Simulation summary

Ga3B3N4Sb2 (#156) by rev-vdW-DF2 => unit cell volume (12 atoms) 178.0 Å³, volume per atom 14.83 Å³